Computed values

When Al(OH)<sub>2</sub>Cl·2H<sub>2</sub>O [C2/c, monoclinic] is calculated with r²SCAN+rVV10, the first moment of the normalized aluminum partial phonon density of states is 431 cm^-1, the first moment of the normalized oxygen partial phonon density of states is 471 cm^-1, the first moment of the normalized hydrogen partial phonon density of states is 1647 cm^-1 and the first moment of the normalized chlorine partial phonon density of states is 125 cm^-1.